{"compound": "Ba6ZrS8", "space_group": "No. 225", "method": "r2SCAN+rVV10", "volume [Å³ per atom]": 33}